Computed values

formula & symmetry & system & functional & remark & E_surf [J/m²] \\
\hline
La2MgTiO6 & P21/c & (100) surface & r²SCAN+rVV10 & - & 1.54 \\
Mo-Tc compound Mo2Tc & I4/mmm, no. 139 & (114)-oriented surface & r²SCAN+rVV10 & - & 3.43 \\
copper titanium telluride Cu4TiTe4 & P-43m, no. 215 & (211)-oriented surface & r²SCAN+rVV10 & may be polar & 0.57 \\
barium magnesium oxide BaMg2O3 & Cmc2_1, no. 36 & (310)-oriented surface & r²SCAN & - & 1.10 \\